{"compound": "Al6C3N2", "space_group": "R-3m", "system": "at 300 K", "method": "r²SCAN", "median free path (heat carriers) [nm]": 47, "median speed (heat carriers) [km/s]": 5.2, "median lifetime (heat carriers) [ps]": 9.5}
{"compound": "CaGaS4Sc", "space_group": "Imma", "system": "600 K", "method": "r²SCAN", "median free path (heat carriers) [nm]": 31, "median speed (heat carriers) [km/s]": 3.2, "median lifetime (heat carriers) [ps]": 9.8}
{"compound": "AlBBaF2O3", "space_group": "P-62c", "system": "600 K", "method": "r²SCAN", "median free path (heat carriers) [nm]": 6.4, "median speed (heat carriers) [km/s]": 2.6, "median lifetime (heat carriers) [ps]": 2.6}
{"compound": "Ga5As3S3", "space_group": "Pmm2", "system": "at 300 K", "method": "r²SCAN", "median free path (heat carriers) [nm]": 160, "median speed (heat carriers) [km/s]": 2.3, "median lifetime (heat carriers) [ps]": 55}
{"compound": "Sm2O2S", "space_group": "P-3m1", "system": "at 600 K", "method": "r²SCAN", "median free path (heat carriers) [nm]": 32, "median speed (heat carriers) [km/s]": 2.7, "median lifetime (heat carriers) [ps]": 11}
{"compound": "NaAcPo2", "space_group": "R-3m", "system": "at 300 K", "method": "r²SCAN+rVV10", "median free path (heat carriers) [nm]": 18, "median speed (heat carriers) [km/s]": 1.1, "median lifetime (heat carriers) [ps]": 16}
{"compound": "CrMoO6Sn", "space_group": "P4_2nm", "system": "300 K", "method": "r²SCAN+U", "median free path (heat carriers) [nm]": 120, "median speed (heat carriers) [km/s]": 4.0, "median lifetime (heat carriers) [ps]": 26}
{"compound": "huntite-type Al3B4NdO12", "system": "600 K", "method": "r²SCAN", "median free path (heat carriers) [nm]": 9.1, "median speed (heat carriers) [km/s]": 3.3, "median lifetime (heat carriers) [ps]": 2.5}
{"compound": "Al4CuInSe8", "space_group": "C2", "system": "300 K", "method": "r²SCAN", "median free path (heat carriers) [nm]": 130, "median speed (heat carriers) [km/s]": 2.3, "median lifetime (heat carriers) [ps]": 47}
{"compound": "InAl2N3", "space_group": "Cmc21", "system": "at 600 K", "method": "r²SCAN", "median free path (heat carriers) [nm]": 250, "median speed (heat carriers) [km/s]": 4.2, "median lifetime (heat carriers) [ps]": 57}
{"compound": "MnSe3Zr", "space_group": "C2/m", "system": "300 K", "method": "r²SCAN", "median free path (heat carriers) [nm]": 19, "median speed (heat carriers) [km/s]": 2.0, "median lifetime (heat carriers) [ps]": 9.4}
{"compound": "AcO2SeY", "space_group": "P4mm", "system": "600 K", "method": "r²SCAN", "median free path (heat carriers) [nm]": 45, "median speed (heat carriers) [km/s]": 2.4, "median lifetime (heat carriers) [ps]": 16}
{"compound": "CuGe4O12Yb2", "space_group": "P-1", "system": "600 K", "method": "r²SCAN", "median free path (heat carriers) [nm]": 14, "median speed (heat carriers) [km/s]": 2.6, "median lifetime (heat carriers) [ps]": 4.8}
{"compound": "O4PdSe", "space_group": "C2/c", "system": "600 K", "method": "r²SCAN", "median free path (heat carriers) [nm]": 7.9, "median speed (heat carriers) [km/s]": 2.5, "median lifetime (heat carriers) [ps]": 3.1}
{"compound": "B8 AlP", "system": "600 K", "method": "r²SCAN", "median free path (heat carriers) [nm]": 3.7, "median speed (heat carriers) [km/s]": 4.1, "median lifetime (heat carriers) [ps]": 0.87}
{"compound": "Mn2O9Sr3Ti", "space_group": "P-3m1", "system": "600 K", "method": "r²SCAN+U", "median free path (heat carriers) [nm]": 3.0, "median speed (heat carriers) [km/s]": 3.8, "median lifetime (heat carriers) [ps]": 1.2}